Simulation summary

* YWC2 (P63/mmc): PBE volume of the unit cell (Z = 2) 103.9 Å³
* tetragonal In₂P₄SiZn (#82): r2SCAN+rVV10 cell volume (Z = 2) 349.6 Å³, volume per atom 21.85 Å³
* monoclinic BrI₂Lu (#11): rVV10 unit cell volume (Z = 2) 291.1 Å³
* tetragonal MoTa₂W₃ (#123): PET-MAD-S 1.6 (machine-learned potential) conventional cell volume 98.90 Å³, number of formula units Z 1
* Gd2O3 (Pnma): r²SCAN conventional cell volume 270.6 Å³, number of atoms in the cell 20
* orthorhombic IrV (#65): r²SCAN volume of the conventional unit cell 219.2 Å³, number of formula units Z 8
* tetragonal Cd₂Pd₂Ra (#139): r²SCAN cell volume 246.8 Å³, number of formula units Z 2
* hexagonal CaGa₂N₂ (#194): r²SCAN unit cell volume (10 atoms) 131.9 Å³, volume per atom 13.19 Å³
* rhombohedral As₃In₅P₂ (#160): GFN1-xTB (tight binding) unit cell volume (hexagonal axes, 30 atoms) 822.7 Å³
* hexagonal Mo₃S₈Ti (#187): rev-vdW-DF2 volume of the unit cell 219.6 Å³, number of formula units Z 1, volume per atom 18.30 Å³
* cubic AgAlCuRh (#216): PBE volume of the conventional unit cell 232.3 Å³, number of atoms in the cell 16, volume per atom 14.52 Å³
* Bi4SeS5 (Pm): r2SCAN+D4 cell volume V 268.8 Å³, number of formula units Z 1
* monoclinic Cl₂Rb (#12): r²SCAN cell volume 430.5 Å³, number of formula units Z 4, volume per atom 35.87 Å³
* Ta3V3C2N (P3): r²SCAN volume of the unit cell (Z = 1) 109.9 Å³, volume per atom 12.21 Å³
* triclinic Hf₂LuO₈Ta (#1): r²SCAN volume of the unit cell (12 atoms) 142.2 Å³
* rock-salt silver chloride: PBEsol conventional cell volume (Z = 4) 161.4 Å³
* cubic TaTiW₂ (#225): r²SCAN unit cell volume (Z = 4) 262.9 Å³
* orthorhombic Au₄Si₄Sr₃ (#71): r²SCAN conventional cell volume (22 atoms) 489.3 Å³
* tetragonal Au₄Mn (#87): PBEsol unit-cell volume (Z = 2) 163.5 Å³
* trigonal Al₂AsGa₆P₇ (#156): PET-OMat-S (machine-learned potential) cell volume 339.6 Å³, number of formula units Z 1
* orthorhombic CrOsRu₄Ta₆ (#71): PET-OMAD-S (machine-learned potential) unit cell volume 367.9 Å³, number of formula units Z 2, volume per atom 15.33 Å³
* defect chalcopyrite Al₂CdTe₄: r2SCAN+rVV10 volume of the conventional unit cell 451.8 Å³, number of formula units Z 2, volume per atom 32.27 Å³
* Hf2SnC (R3m): r²SCAN volume of the unit cell (hexagonal axes) 208.2 Å³, number of atoms in the cell 12
* SrCa5O6 (C2/m): r²SCAN volume of the unit cell 347.3 Å³, number of formula units Z 2
* AlMoO3(PO4) (P21/c): r2SCAN+rVV10 unit cell volume 485.2 Å³, number of atoms in the cell 40, volume per atom 12.13 Å³
* La2CuAsS5 (Ima2): PBEsol unit cell volume (Z = 4) 722.0 Å³, volume per atom 20.06 Å³
* monoclinic AsNi₂Si (#14): r²SCAN unit-cell volume (16 atoms) 210.4 Å³
* trigonal N₃Sc₂Y (#164): PBEsol unit-cell volume 73.22 Å³, number of atoms in the cell 6
* trigonal F₆Se₂SiZn₃ (#164): r2SCAN+D3(BJ) unit cell volume (Z = 1) 194.1 Å³
* monoclinic BeMn₃S₄ (#8): HSEsol conventional cell volume (16 atoms) 311.2 Å³, volume per atom 19.45 Å³
* tetragonal N₂ScTi (#123): r²SCAN conventional cell volume 41.32 Å³, number of formula units Z 1
* monoclinic GeSi₄Sn (#8): PBEsol (remark: doubtful: it relaxed to a cell whose proportions differ from the given one's by over 8%) unit cell volume (Z = 2) 269.8 Å³